## In1 Pd5 (No. 187)
optB86b-vdW results
cell volume: 95.69 Å³
number of formula units Z: 1

## K1 La1 Nb1 O6 Zr1 (No. 216)
SevenNet-0 (machine-learned potential) results
cell volume (Z = 4): 562.7 Å³